Computed values

rhombohedral K3Tm3NpS8 (R-3m, no. 166) | r2SCAN+rVV10 | net magnetic moment excluding 4f moments 0.00 μB per formula unit
β′-As2Te3 (P21/m, no. 11) | HSE06 | undoped Seebeck coefficient along the best-conducting direction at 300 K -409 μV K⁻¹ | undoped Seebeck coefficient along the best-conducting direction at 600 K -176 μV K⁻¹ | undoped Seebeck coefficient along the best-conducting direction at 900 K -78 μV K⁻¹ | Seebeck coefficient S of the undoped material at 300 K along the axis of second-highest conductivity -775 μV K⁻¹ | Seebeck coefficient S of the undoped material at 600 K along the axis of second-highest conductivity -394 μV K⁻¹ | Seebeck coefficient S of the undoped material at 900 K along the axis of second-highest conductivity -226 μV K⁻¹
Fm-3m BaS(100) on P42/mnm SnO2(100) | r2SCAN+rVV10 with HSE06 band edges | Ev(film) - Ev(substrate) 2.38 eV | Ec(film) - Ec(substrate) 2.59 eV
cubic Ba12Au6Al (Im-3, no. 204) | r²SCAN | interstitial electron count per f.u. 0.76